Simulation summary

monoclinic TaHfW4 (C2/m); PET-MAD-S 1.6 (machine-learned potential); bulk modulus: 189 GPa
trigonal CaRu2O6 (P-31m); r²SCAN; bulk modulus: 111 GPa
monoclinic MgMoO4 (P21/c); PET-OMat-S (machine-learned potential) (remark: doubtful); bulk modulus: 43 GPa
monoclinic V4CN (C2/m); r²SCAN; bulk modulus: 246 GPa
tetragonal In2AlAs3 (I-4m2); r²SCAN; bulk modulus: 63 GPa
tetragonal Sr2MgPd3Zn4 (P-4m2); r²SCAN; bulk modulus: 67 GPa
orthorhombic TiIrPd (Cmcm); r²SCAN; bulk modulus: 233 GPa
tetragonal Th2Co2In (P4/mbm); r2SCAN+rVV10; bulk modulus: 110 GPa
cubic W (Pm-3n); r²SCAN; bulk modulus: 316 GPa [expt.: W (Im-3m): bulk modulus 323.2 GPa (300 K)]
MgSc3Co2 (P4/mmm); PET-OMat-S (machine-learned potential); bulk modulus: 71 GPa
tetragonal MgCrRh6 (P4/mmm); r²SCAN; bulk modulus: 215 GPa
CoSbAsO6 (P-31c); r2SCAN+U; bulk modulus: 155 GPa